DFT results

| Crystal | Space group | Functional | Result |
|---|---|---|---|
| cadmium metasilicate (CdSiO3) | R-3 | r²SCAN | volume of the conventional unit cell (hexagonal axes, 30 atoms) 312.3 Å³; volume per atom 10.41 Å³ |
| CdZn3Se3Te | R3m | PBEsol+D3(BJ) | volume of the conventional unit cell (hexagonal axes) 584.2 Å³; number of atoms in the cell 24 |
| Ti2Mo | I4/mmm | OFR2 | volume of the conventional unit cell (6 atoms) 97.17 Å³ |
| InGa3As4 | Amm2 | GFN1-xTB (tight binding) | volume of the conventional unit cell 389.4 Å³; number of formula units Z 2; volume per atom 24.34 Å³ |
| KAgReBr6 | P312 | r²SCAN | volume of the conventional unit cell 303.0 Å³; number of atoms in the cell 9; volume per atom 33.67 Å³ |
| Cd2Hg3Se5 | R3m | r²SCAN | volume of the conventional unit cell (hexagonal axes) 881.3 Å³; number of formula units Z 3 |
| LaNi2B | P6_222 | GGA-PBE | volume of the conventional unit cell 175.0 Å³; number of atoms in the cell 12 |
| Sc2Pd5Au | Pbam | r²SCAN | volume of the conventional unit cell 255.2 Å³; number of formula units Z 2; volume per atom 15.95 Å³ |
| KLi2As | Pmmn | r²SCAN | volume of the conventional unit cell (Z = 2) 186.1 Å³ |
| LiVO2 | I41/amd | r²SCAN | volume of the conventional unit cell (16 atoms) 136.0 Å³ |
| PrCoGe | P4/nmm | r²SCAN | volume of the conventional unit cell (Z = 2) 123.2 Å³ |
| NaNbS2 | P6_3/mmc | GGA-PBEsol | volume of the conventional unit cell (Z = 2) 139.9 Å³; volume per atom 17.48 Å³ |
| In6N5P | P3m1 | GFN1-xTB (tight binding) | volume of the conventional unit cell (12 atoms) 225.4 Å³; volume per atom 18.78 Å³ |
| monoclinic lithium carbonate | - | r²SCAN | volume of the conventional unit cell (Z = 4) 231.1 Å³ |
| LiTlNbCl6 | P-31c | r2SCAN+rVV10 | volume of the conventional unit cell 486.7 Å³; number of formula units Z 2 |
| KAlSe2 | C2/c | HSE | volume of the conventional unit cell 495.5 Å³; number of formula units Z 4; volume per atom 30.97 Å³ |
| K2ScRuO6 | Fm-3m | MACE-MPA-0 (machine-learned potential) | volume of the conventional unit cell (40 atoms) 524.6 Å³ |
| C15H15NO4 | P-1 | r2SCAN+rVV10 | volume of the conventional unit cell (Z = 2) 626.5 Å³ |
| Nb3V9Au6C8 | P3 | r²SCAN | volume of the conventional unit cell (Z = 1) 324.7 Å³ |
| MgAu2HfO4 | P2/c | r²SCAN | volume of the conventional unit cell (Z = 2) 216.5 Å³ |
| Mo6Ni6C | Fd-3m | r²SCAN | volume of the conventional unit cell 1269 Å³; number of formula units Z 8 |
| In2GaAlSb4 | Pm | GGA-PBE | volume of the conventional unit cell 266.0 Å³; number of formula units Z 1; volume per atom 33.25 Å³ |
| β-zirconium nitride chloride | - | HSE | volume of the conventional unit cell (hexagonal axes, Z = 6) 342.0 Å³ |
| MoVN2 | P4/mmm | MACE-MPA-0 (machine-learned potential) | volume of the conventional unit cell 37.65 Å³; number of formula units Z 1; volume per atom 9.414 Å³ |